First-principles data

According to DFT-r2SCAN, Sr<sub>6</sub>PdPt intermetallic (R-3, No. 148) has an unsigned quadrupole coupling constant (QCC) of Pd of 21.1 MHz and a highest pure quadrupole resonance frequency of palladium of 6.33 MHz.

At the DFT-r2SCAN level, Sr<sub>2</sub>Pt<sub>4</sub>InGa<sub>3</sub> intermetallic (P-4m2, No. 115) shows an unsigned quadrupole coupling constant (QCC) of In of 43.4 MHz and a highest pure quadrupole resonance frequency of indium of 7.24 MHz.

At the r2SCAN+rVV10 level, Sr5Bi2As (Pnma) shows an unsigned quadrupole coupling constant (QCC) of As of 39.5 MHz and a highest pure quadrupole resonance frequency of arsenic of 19.7 MHz.

According to DFT-r2SCAN, LaIrInGa<sub>4</sub> intermetallic (P4/mmm, No. 123) has an unsigned quadrupole coupling constant (QCC) of In of 111 MHz, a highest pure quadrupole resonance frequency of indium of 18.4 MHz, a main component V<sub>zz</sub> of the EFG tensor at Ga of 15.5 ×10²¹ V/m², a η<sub>Q</sub>(Ga) of 0.31, an unsigned quadrupole coupling constant (QCC) of Ga of 64.0 MHz and a highest pure quadrupole resonance frequency of gallium of 32.5 MHz.

At the DFT-r2SCAN level, cesium rubidium rhenium oxide (CsRbRe<sub>2</sub>O<sub>8</sub>) (R-3m, No. 166) shows an unsigned quadrupole coupling constant (QCC) of Rb of 25.0 MHz, a highest pure quadrupole resonance frequency of rubidium of 12.5 MHz, a main component V<sub>zz</sub> of the EFG tensor at Re of -0.24 ×10²¹ V/m², an unsigned quadrupole coupling constant (QCC) of Re of 11.4 MHz and a highest pure quadrupole resonance frequency of rhenium of 3.42 MHz.

At the DFT-r2SCAN level, bismuth scandium indium oxide (Bi<sub>2</sub>ScInO<sub>6</sub>) (R3, No. 146) shows an unsigned quadrupole coupling constant (QCC) of In of 103 MHz and a highest pure quadrupole resonance frequency of indium of 17.2 MHz.

At the r2SCAN+rVV10 level, (C<sub>12</sub>H<sub>14</sub>N<sub>2</sub>)Cl<sub>2</sub> (P-1, No. 2) shows an unsigned quadrupole coupling constant (QCC) of Cl of 6.03 MHz and a highest pure quadrupole resonance frequency of chlorine of 3.02 MHz.

According to DFT-r2SCAN, Y₄MnOS₆ (P6₃mc) has an unsigned quadrupole coupling constant (QCC) of O of 0.434 MHz and a highest pure quadrupole resonance frequency of oxygen of 0.130 MHz.

At the DFT-r2SCAN level, La<sub>8</sub>Ni<sub>2</sub>Ru intermetallic (C2/m, No. 12) shows an unsigned quadrupole coupling constant (QCC) of Ru of 24.1 MHz and a highest pure quadrupole resonance frequency of ruthenium of 6.93 MHz.

At the r2SCAN+U level, copper nickel oxide (Cu<sub>2</sub>NiO<sub>4</sub>) (Fdd2, No. 43) shows an unsigned quadrupole coupling constant (QCC) of Ni of 21.9 MHz and a highest pure quadrupole resonance frequency of nickel of 11.0 MHz.

According to r2SCAN+U+rVV10, thallium cadmium cobalt chloride (TlCdCo<sub>2</sub>Cl<sub>8</sub>) (P-1, No. 2) has an unsigned quadrupole coupling constant (QCC) of Co of 54.9 MHz and a highest pure quadrupole resonance frequency of cobalt of 11.7 MHz.

According to DFT-r2SCAN, calcium gold antimonide (CaAuSb) (P6<sub>3</sub>mc, No. 186) has an unsigned quadrupole coupling constant (QCC) of Sb of 173 MHz and a highest pure quadrupole resonance frequency of antimony of 51.9 MHz.

At the DFT-r2SCAN level, Ir<sub>2</sub>BaAsP (I4mm, No. 107) shows an unsigned quadrupole coupling constant (QCC) of As of 38.5 MHz, a highest pure quadrupole resonance frequency of arsenic of 19.3 MHz, a main component V<sub>zz</sub> of the EFG tensor at P of -3.63 ×10²¹ V/m² and a η<sub>Q</sub>(P) of 0.00.

According to r2SCAN+rVV10, Bi<sub>2</sub>Rb<sub>2</sub>S<sub>3</sub>F<sub>2</sub> (C2/m, No. 12) has an unsigned quadrupole coupling constant (QCC) of Bi of 288 MHz, a highest pure quadrupole resonance frequency of bismuth of 48.0 MHz, a main component V<sub>zz</sub> of the EFG tensor at F of 7.24 ×10²¹ V/m² and a η<sub>Q</sub>(F) of 0.04.

At the r2SCAN+U level, MnK<sub>2</sub>Br<sub>2</sub>F<sub>2</sub> (I4/mmm, No. 139) shows an unsigned quadrupole coupling constant (QCC) of Mn of 5.70 MHz, a highest pure quadrupole resonance frequency of manganese of 1.71 MHz, a main component V<sub>zz</sub> of the EFG tensor at Br of 12.5 ×10²¹ V/m², a η<sub>Q</sub>(Br) of 0.00, an unsigned quadrupole coupling constant (QCC) of Br of 93.4 MHz and a highest pure quadrupole resonance frequency of bromine of 46.7 MHz.

According to r2SCAN+U, RbTiF₄ (Cmcm) has an unsigned quadrupole coupling constant (QCC) of Ti of 18.5 MHz and a highest pure quadrupole resonance frequency of titanium of 3.96 MHz.

At the r2SCAN+rVV10 level, Rb<sub>3</sub>SbS<sub>3</sub> (P2<sub>1</sub>3, No. 198) shows an unsigned quadrupole coupling constant (QCC) of S of 24.6 MHz and a highest pure quadrupole resonance frequency of sulfur of 12.3 MHz.

At the DFT-r2SCAN level, niobium nickel phosphide (NbNi<sub>2</sub>P<sub>2</sub>) (P-3m1, No. 164) shows an unsigned quadrupole coupling constant (QCC) of Ni of 6.34 MHz, a highest pure quadrupole resonance frequency of nickel of 3.17 MHz, a main component V<sub>zz</sub> of the EFG tensor at P of 1.35 ×10²¹ V/m² and a η<sub>Q</sub>(P) of 0.00.

According to DFT-r2SCAN, sodium manganese zirconium sulfide (NaMnZrS<sub>3</sub>) (Cmcm, No. 63) has an unsigned quadrupole coupling constant (QCC) of Mn of 31.5 MHz, a highest pure quadrupole resonance frequency of manganese of 9.32 MHz, a main component V<sub>zz</sub> of the EFG tensor at Zr of -2.58 ×10²¹ V/m², a η<sub>Q</sub>(Zr) of 0.20, an unsigned quadrupole coupling constant (QCC) of Zr of 11.0 MHz and a highest pure quadrupole resonance frequency of zirconium of 3.27 MHz.

At the DFT-r2SCAN level, ScMgPd2 (P4/mmm) shows an unsigned quadrupole coupling constant (QCC) of Mg of 0.451 MHz, a highest pure quadrupole resonance frequency of magnesium of 0.135 MHz, a main component V<sub>zz</sub> of the EFG tensor at Pd of -2.07 ×10²¹ V/m², a η<sub>Q</sub>(Pd) of 0.00, an unsigned quadrupole coupling constant (QCC) of Pd of 33.0 MHz and a highest pure quadrupole resonance frequency of palladium of 9.91 MHz.

At the DFT-r2SCAN level, Ba2Pt6InAl (R-3m) shows an unsigned quadrupole coupling constant (QCC) of In of 428 MHz, a highest pure quadrupole resonance frequency of indium of 71.4 MHz, a main component V<sub>zz</sub> of the EFG tensor at Al of 5.34 ×10²¹ V/m², a η<sub>Q</sub>(Al) of 0.00, an unsigned quadrupole coupling constant (QCC) of Al of 18.9 MHz and a highest pure quadrupole resonance frequency of aluminum of 5.68 MHz.

At the DFT-r2SCAN level, ErCo₂B₂ (I4/mmm) shows an unsigned quadrupole coupling constant (QCC) of B of 0.987 MHz and a highest pure quadrupole resonance frequency of boron of 0.494 MHz.

According to r2SCAN+rVV10, cesium magnesium phosphide (CsMgP) (P4/nmm, No. 129) has an unsigned quadrupole coupling constant (QCC) of Mg of 3.94 MHz, a highest pure quadrupole resonance frequency of magnesium of 1.18 MHz, a main component V<sub>zz</sub> of the EFG tensor at P of 0.22 ×10²¹ V/m² and a η<sub>Q</sub>(P) of 0.00.

At the DFT-r2SCAN level, BaSrCa<sub>2</sub> intermetallic (Cmcm, No. 63) shows an unsigned quadrupole coupling constant (QCC) of Sr of 6.48 MHz, a highest pure quadrupole resonance frequency of strontium of 1.08 MHz, a main component V<sub>zz</sub> of the EFG tensor at Ca of -0.53 ×10²¹ V/m², a η<sub>Q</sub>(Ca) of 0.27, an unsigned quadrupole coupling constant (QCC) of Ca of 0.521 MHz and a highest pure quadrupole resonance frequency of calcium of 0.111 MHz.

At the r2SCAN+rVV10 level, C<sub>6</sub>H<sub>18</sub>F<sub>4</sub>O<sub>2</sub>P<sub>2</sub>Si (P2<sub>1</sub>/c, No. 14) shows an unsigned quadrupole coupling constant (QCC) of O of 7.03 MHz and a highest pure quadrupole resonance frequency of oxygen of 2.06 MHz.

At the DFT-r2SCAN level, Ti<sub>3</sub>In intermetallic (Pm-3n, No. 223) shows an unsigned quadrupole coupling constant (QCC) of In of 4.64 MHz and a highest pure quadrupole resonance frequency of indium of 0.741 MHz.

At the r2SCAN+rVV10 level, La2CoGaBi (P4/mmm) shows an unsigned quadrupole coupling constant (QCC) of Co of 145 MHz, a highest pure quadrupole resonance frequency of cobalt of 31.2 MHz, a main component V<sub>zz</sub> of the EFG tensor at Ga of -26.0 ×10²¹ V/m², a η<sub>Q</sub>(Ga) of 0.00, an unsigned quadrupole coupling constant (QCC) of Ga of 108 MHz and a highest pure quadrupole resonance frequency of gallium of 53.8 MHz.

According to DFT-r2SCAN, yttrium tin germanide (Y<sub>2</sub>SnGe<sub>2</sub>) (Cmmm, No. 65) has an unsigned quadrupole coupling constant (QCC) of Ge of 52.8 MHz and a highest pure quadrupole resonance frequency of germanium of 8.15 MHz.

At the DFT-r2SCAN level, NiPt<sub>6</sub>Ga<sub>2</sub> intermetallic (C2/m, No. 12) shows an unsigned quadrupole coupling constant (QCC) of Ga of 13.3 MHz and a highest pure quadrupole resonance frequency of gallium of 7.24 MHz.

According to DFT-r2SCAN, NaTiNbSe4 (Cm) has an unsigned quadrupole coupling constant (QCC) of Ti of 13.9 MHz, a highest pure quadrupole resonance frequency of titanium of 2.97 MHz, a main component V<sub>zz</sub> of the EFG tensor at Nb of -5.77 ×10²¹ V/m², a η<sub>Q</sub>(Nb) of 0.21, an unsigned quadrupole coupling constant (QCC) of Nb of 44.7 MHz and a highest pure quadrupole resonance frequency of niobium of 7.42 MHz.

According to DFT-r2SCAN, lutetium titanium oxide (Lu<sub>2</sub>TiO<sub>5</sub>) (Cmcm, No. 63) has an unsigned quadrupole coupling constant (QCC) of Ti of 34.9 MHz and a highest pure quadrupole resonance frequency of titanium of 7.36 MHz.

According to DFT-r2SCAN, ScHfCo<sub>2</sub>Al<sub>4</sub> intermetallic (Amm2, No. 38) has an unsigned quadrupole coupling constant (QCC) of Hf of 2084 MHz and a highest pure quadrupole resonance frequency of hafnium of 430 MHz.